Task: estimate the r²SCAN+rVV10 result for the (0001) facet of rucklidgeite (PbBi2Te4) (terminated by Te over Bi).
Answer: cleavage energy E_cl 19.3 meV/Å² and direction-averaged surface stress (tensile positive) 0.1 N/m

Task: estimate the r²SCAN+rVV10 result for the (001) facet of ordered GeSe0.5S0.5 [P21/m] (terminated by Ge over Se).
Answer: cleavage energy E_cl 30.7 meV/Å² and direction-averaged surface stress (tensile positive) 0.0 N/m